When Hf2CoB2 [P4/mbm] is calculated with r2SCAN, the interband contribution to ε2 at 0.5 eV is 44, the interband contribution to ε2 at 0.75 eV is 28, the interband contribution to ε2 at 1 eV is 22, the interband contribution to ε2 at 1.25 eV is 18, the interband contribution to ε2 at 1.5 eV is 15 and the interband contribution to ε2 at 2 eV is 15.
We ran r2SCAN on tetragonal Ru2WV5 [#139] and found that its N(EF) is 0.62 per eV per atom.
When monoclinic Ba6TeS5 [#12] (T = 300 K) is calculated with r2SCAN+rVV10, the phonon thermal conductivity is 3.1 W m⁻¹ K⁻¹, the isotopically pure lattice thermal conductivity is 3.1 W m⁻¹ K⁻¹, the κph with boundary scattering for 100 nm grains is 1.8 W m⁻¹ K⁻¹, the lattice component of thermal diffusivity is 2.7 mm²/s, the constant-volume heat capacity is 1.17 MJ/(m³ K) and the anharmonic phonon linewidth as a percentage of phonon frequency (weighted by heat capacity) is 2.9.
When negative charge carriers (e⁻) in rhombohedral strontium nitride iodide (Sr2NI) [#166] is calculated with r2SCAN+SOC, the maximum PF/τ at 300 K is 11 ×10¹⁰ W/(m K² s), the maximum PF/τ at 600 K is 33 ×10¹⁰ W/(m K² s) and the maximum PF/τ at 900 K is 58 ×10¹⁰ W/(m K² s).
When Sr2ErReO6 [Fm-3m] is calculated with r2SCAN, the average volume per atom is 13.9 A^3/atom.
When cubic Nb6Ca4O19 [#197] is calculated with HSE06, the calculated minimum direct band gap is 3.53 eV and the calculated Eg (with SOC) is 3.53 eV.
We ran HLE17 on cubic double perovskite strontium aluminum tantalate and found that its average electron effective mass is 1.09 m₀.
We ran r2SCAN on Mg2Au2Zn [P4/mbm] and found that its PDOS(EF) of gold 5d orbitals per eV per atom of Au is 0.042 and its PDOS(EF) of zinc 3d orbitals per eV per atom of Zn is 0.005.